First-principles data

* MgGaRhO4 (Imma): r2SCAN + spin-orbit coupling (remark: The undoped crystal's own electrons and holes change the coefficient by 10 μV/K or more up to 10¹⁸ per cm³ at 900 K, and the second set's often at heavier doping and lower temperature too. Those values hang on the gap, and on giving electrons and holes the same relaxation time. r2SCAN usually makes a gap too narrow. HSE06 gives these bands a gap of 2.60 eV) intrinsic electrical conductivity divided by the relaxation time at 600 K 0.00015 ×10¹⁸ per Ω m s, intrinsic electrical conductivity divided by the relaxation time at 900 K 0.0091 ×10¹⁸ per Ω m s
* CoNbSi (Pnma): r2SCAN + spin-orbit coupling (remark: The undoped crystal's own electrons and holes change the coefficient by 10 μV/K or more up to 10²¹ per cm³ at 300 K, up to 10²¹ at 600 K and up to 10²¹ at 900 K, and the second set's often at heavier doping and lower temperature too. Those values, of which some even have their sign reversed, hang on the overlap, and on giving electrons and holes the same relaxation time) intrinsic electrical conductivity divided by the relaxation time at 300 K 51 ×10¹⁸ per Ω m s, intrinsic electrical conductivity divided by the relaxation time at 600 K 53 ×10¹⁸ per Ω m s, intrinsic electrical conductivity divided by the relaxation time at 900 K 56 ×10¹⁸ per Ω m s
* In2AgSbTe2 (I-4m2): r2SCAN + spin-orbit coupling (remark: The undoped crystal's own electrons and holes change the coefficient by 10 μV/K or more up to 10¹⁹ per cm³ at 300 K, up to 10¹⁹ at 600 K and up to 10²⁰ at 900 K, and the second set's often at heavier doping and lower temperature too. Those values, of which some even have their sign reversed, hang on the gap, and on giving electrons and holes the same relaxation time. r2SCAN usually makes a gap too narrow. HSE06 gives these bands a gap of 0.28 eV) intrinsic electrical conductivity divided by the relaxation time at 300 K 0.31 ×10¹⁸ per Ω m s, intrinsic electrical conductivity divided by the relaxation time at 600 K 0.96 ×10¹⁸ per Ω m s, intrinsic electrical conductivity divided by the relaxation time at 900 K 1.9 ×10¹⁸ per Ω m s
* Cu4BaAs2 (R-3m): r2SCAN + spin-orbit coupling (remark: The undoped crystal's own electrons and holes change the coefficient by 10 μV/K or more up to 10²¹ per cm³ at 300 K, up to 10²¹ at 600 K and up to 10²¹ at 900 K, and the second set's often at heavier doping and lower temperature too. Those values, of which some even have their sign reversed, hang on the overlap, and on giving electrons and holes the same relaxation time. r2SCAN can close a real gap) intrinsic electrical conductivity in the a direction divided by the relaxation time at 300 K 180 ×10¹⁸ per Ω m s, intrinsic electrical conductivity in the a direction divided by the relaxation time at 600 K 190 ×10¹⁸ per Ω m s, intrinsic electrical conductivity in the a direction divided by the relaxation time at 900 K 190 ×10¹⁸ per Ω m s, undoped conductivity σ along lattice vector c divided by scattering time τ at 300 K 140 ×10¹⁸ per Ω m s, undoped conductivity σ along lattice vector c divided by scattering time τ at 600 K 140 ×10¹⁸ per Ω m s, undoped conductivity σ along lattice vector c divided by scattering time τ at 900 K 150 ×10¹⁸ per Ω m s
* Bi2MoO6 (Cmce): r2SCAN + spin-orbit coupling (remark: The undoped crystal's own electrons and holes change the coefficient by 10 μV/K or more up to 10¹⁹ per cm³ at 600 K and up to 10²⁰ at 900 K, and the second set's often at heavier doping and lower temperature too. Those values, of which some even have their sign reversed, hang on the gap, and on giving electrons and holes the same relaxation time. r2SCAN usually makes a gap too narrow) intrinsic electrical conductivity divided by the relaxation time at 300 K 0.00079 ×10¹⁸ per Ω m s, intrinsic electrical conductivity divided by the relaxation time at 600 K 0.21 ×10¹⁸ per Ω m s, intrinsic electrical conductivity divided by the relaxation time at 900 K 1.6 ×10¹⁸ per Ω m s
* Hg3Te2S (Cmc21): r2SCAN + spin-orbit coupling (remark: The undoped crystal's own electrons and holes change the coefficient by 10 μV/K or more up to 10¹⁹ per cm³ at 300 K, up to 10²⁰ at 600 K and up to 10²⁰ at 900 K, and the second set's often at heavier doping and lower temperature too. Those values, of which some even have their sign reversed, hang on the gap, and on giving electrons and holes the same relaxation time. r2SCAN usually makes a gap too narrow) undoped conductivity σ along lattice vector c divided by scattering time τ at 300 K 0.57 ×10¹⁸ per Ω m s, undoped conductivity σ along lattice vector c divided by scattering time τ at 600 K 1.8 ×10¹⁸ per Ω m s, undoped conductivity σ along lattice vector c divided by scattering time τ at 900 K 3.2 ×10¹⁸ per Ω m s
* HgMgSe2 (Pmn21): HSE06 + spin-orbit coupling intrinsic electrical conductivity in the a direction divided by the relaxation time at 900 K 0.0023 ×10¹⁸ per Ω m s, intrinsic σ/τ along b at 900 K 0.0013 ×10¹⁸ per Ω m s, undoped conductivity σ along lattice vector c divided by scattering time τ at 900 K 0.0014 ×10¹⁸ per Ω m s
* Si2BAs (I-42d): HSE06 + spin-orbit coupling intrinsic electrical conductivity in the a direction divided by the relaxation time at 300 K 2.6e-05 ×10¹⁸ per Ω m s, intrinsic electrical conductivity in the a direction divided by the relaxation time at 600 K 0.027 ×10¹⁸ per Ω m s, intrinsic electrical conductivity in the a direction divided by the relaxation time at 900 K 0.36 ×10¹⁸ per Ω m s, undoped conductivity σ along lattice vector c divided by scattering time τ at 300 K 9.6e-06 ×10¹⁸ per Ω m s, undoped conductivity σ along lattice vector c divided by scattering time τ at 600 K 0.010 ×10¹⁸ per Ω m s, undoped conductivity σ along lattice vector c divided by scattering time τ at 900 K 0.14 ×10¹⁸ per Ω m s